DFT results

compound  symmetry  system  theory  result
C20H20N4O18Tb2  P-1  -  r2SCAN+rVV10  minimum Tb–O interatomic distance 2.29 Å
InRh4Y3  R-3m  -  r²SCAN  CIELAB lightness L* 71; colour parameter a* 5; colour coordinate b* 6; CIE 1976 a,b chroma 8
Sr2CaPd4Sb3  P-4m2  -  r²SCAN  Im ε_inter at ħω = 3 eV 10; Im ε_inter at ħω = 5 eV 5.7
Sr4Ba3O7  R-3m  -  HSE06  net magnetic moment μ 0.0 μB/atom
NaBS2O8  P2/c  at 300 kelvin  r²SCAN  size of cubic forces relative to harmonic forces in per cent for classical thermal motion 13
Zn2SrK2O4  C2/m  -  r²SCAN  u_rms(Zn) along a at 298 K 0.111 Å; r.m.s. amplitude of vibration of zinc parallel to the b axis at 298 K 0.100 Å; square root of the c-axis mean-square displacement (MSD) of Zn at 298 K 0.102 Å; u_rms(O) along a at 298 K 0.104 Å; r.m.s. amplitude of vibration of oxygen parallel to the b axis at 298 K 0.096 Å; square root of the c-axis mean-square displacement (MSD) of O at 298 K 0.097 Å
Al2La4O9  P21/c  magnesium on the lanthanum site, 4e Wyckoff site, (x, y, z) = (0.47, 0.58, 0.19)  r2SCAN with HSE06 band edges  (−1/0) defect level above the top of the valence band 1.36 eV; (−1/0) defect level below the bottom of the conduction band 4.35 eV
Rb2GeCl4F2  C2/m  -  r2SCAN+rVV10  calculated lowest direct bandgap 3.54 eV
Cu3SrP2  C2/m  -  r²SCAN  Sr 4d PDOS at EF (states/eV/Sr atom) 0.13; Cu 3d PDOS at EF (states/eV/Cu atom) 0.10; P 3p PDOS at EF (states/eV/P atom) 0.29
Ta2HfY2PbO12  P2/c  -  r²SCAN  E_form -3.1 eV per atom
V2SrF12  P-4m2  -  r2SCAN+rVV10 and r2SCAN  average electronic permittivity εel 2.32
Ba2CuAsP  Pmmn  -  r2SCAN+rVV10  electronic density of states at the Fermi level N(EF) 0.32 per eV per atom